Simulation summary

Task: estimate the r2SCAN+SOC result for Co2TiGe (Fm-3m).
Answer: Co orbital moment for magnetization along the a axis 0.028 Bohr magnetons and Ti orbital moment for magnetization along the a axis -0.010 Bohr magnetons

Task: estimate the r2SCAN+SOC result for La3Fe4Si4 (I-43m).
Answer: La orbital moment for magnetization along the a axis -0.002 Bohr magnetons and Fe orbital moment for magnetization along the a axis 0.068 Bohr magnetons

Task: estimate the r2SCAN+SOC result for ZrNi5 (P6/mmm).
Answer: orbital contribution to the Zr magnetic moment with spins oriented along the c axis -0.003 Bohr magnetons

Q: What does r2SCAN+SOC give for Fe2Co2Ni3 (C2/m)?
A: The Co orbital magnetic moment (spin quantization axis along b) is 0.064 Bohr magnetons.

Q: What does r2SCAN+SOC give for Mn4NiAuN2 (P-6m2)?
A: The Ni orbital moment for magnetization along the a axis is 0.026 Bohr magnetons, the Au orbital moment for magnetization along the a axis is 0.015 Bohr magnetons, the orbital contribution to the Ni magnetic moment with spins oriented along the c axis is 0.035 Bohr magnetons and the orbital contribution to the Au magnetic moment with spins oriented along the c axis is 0.002 Bohr magnetons.

Q: What does r2SCAN+SOC give for Nb2Fe3Si (P63/mmc)?
A: The Nb orbital moment for magnetization along the a axis is -0.002 Bohr magnetons.

Task: estimate the r2SCAN+SOC result for NiRh4Pt3 (I4/mmm).
Answer: Ni orbital moment for magnetization along the a axis 0.046 Bohr magnetons and Rh orbital moment for magnetization along the a axis 0.040 Bohr magnetons

Task: estimate the r2SCAN+SOC result for MoCrNiIr (Pmmm).
Answer: Ni orbital moment for magnetization along the a axis 0.024 Bohr magnetons

Q: What does r2SCAN+SOC give for Hf4CoNi (I422)?
A: The orbital contribution to the Hf magnetic moment with spins oriented along the c axis is 0.000 Bohr magnetons, the orbital contribution to the Co magnetic moment with spins oriented along the c axis is 0.060 Bohr magnetons, the orbital contribution to the Ni magnetic moment with spins oriented along the c axis is 0.016 Bohr magnetons, the Hf orbital moment for magnetization along the a axis is -0.003 Bohr magnetons and the Ni orbital moment for magnetization along the a axis is 0.007 Bohr magnetons.

Q: What does r2SCAN+SOC give for LaNi2Pd3 (P6/mmm)?
A: The orbital contribution to the Ni magnetic moment with spins oriented along the c axis is 0.038 Bohr magnetons, the La orbital moment for magnetization along the a axis is -0.003 Bohr magnetons and the Ni orbital moment for magnetization along the a axis is 0.050 Bohr magnetons.

Q: What does r2SCAN+SOC give for Ca3FeN3 (P63/m)?
A: The orbital contribution to the Ca magnetic moment with spins oriented along the c axis is -0.002 Bohr magnetons, the orbital contribution to the Fe magnetic moment with spins oriented along the c axis is -0.019 Bohr magnetons, the Ca orbital moment for magnetization along the a axis is 0.000 Bohr magnetons and the N orbital moment for magnetization along the a axis is 0.001 Bohr magnetons.

Q: What does r2SCAN+SOC give for Fr2MnBr6 (Fm-3m)?
A: The Mn orbital magnetic moment (spin quantization axis along [1 1 −1]) is 0.048 Bohr magnetons and the Mn orbital magnetic moment (spin quantization axis along [1 −1 0]) is 0.048 Bohr magnetons.

Q: What does r2SCAN+SOC give for CoPd2O6 (P-31m)?
A: The orbital moment of Co with magnetisation in the [−0.01 0 1] direction is 0.013 Bohr magnetons and the Co orbital magnetic moment (spin quantization axis along [120]) is 0.056 Bohr magnetons.

Task: estimate the r2SCAN+SOC result for FeRhPt6 (P4/mmm).
Answer: orbital contribution to the Fe magnetic moment with spins oriented along the c axis 0.048 Bohr magnetons, orbital contribution to the Rh magnetic moment with spins oriented along the c axis 0.017 Bohr magnetons, Fe orbital moment for magnetization along the a axis 0.075 Bohr magnetons and Rh orbital moment for magnetization along the a axis 0.038 Bohr magnetons

Task: estimate the r2SCAN+SOC result for ScFe12 (I4/mmm).
Answer: orbital contribution to the Sc magnetic moment with spins oriented along the c axis -0.003 Bohr magnetons and Sc orbital moment for magnetization along the a axis -0.005 Bohr magnetons

Task: estimate the r2SCAN+SOC result for Sc5Co4Ni (P4/mmm).
Answer: orbital contribution to the Ni magnetic moment with spins oriented along the c axis 0.008 Bohr magnetons and Ni orbital moment for magnetization along the a axis 0.015 Bohr magnetons